{"formula": "C₁₀H₈Br₂CdN₂", "sg": "Pban, orthorhombic", "xc": "r2SCAN+rVV10", "elastic constant (C11) [GPa]": 125, "elastic constant (C12) [GPa]": 5.8, "elastic constant (C13) [GPa]": 9.2, "elastic constant (C22) [GPa]": 29.0, "elastic constant (C23) [GPa]": 9.6, "elastic constant (C33) [GPa]": 24.9}
{"formula": "La₃IrPt", "sg": "C2/m, monoclinic", "xc": "DFT (r2SCAN)", "elastic constant (C46) [GPa]": 4.2}
{"formula": "C13H17BCl2N2", "sg": "Cc", "xc": "r2SCAN+rVV10", "elastic constant (C11) [GPa]": 19.0, "elastic constant (C12) [GPa]": 8.9, "elastic constant (C13) [GPa]": 9.5, "elastic constant (C22) [GPa]": 14.8, "elastic constant (C23) [GPa]": 6.3, "elastic constant (C33) [GPa]": 14.6}
{"formula": "LaRhGa₂", "sg": "Cmmm, orthorhombic", "xc": "DFT (r2SCAN)", "elastic constant (C44) [GPa]": 40.0, "elastic constant (C55) [GPa]": 16.9, "elastic constant (C66) [GPa]": 45.1}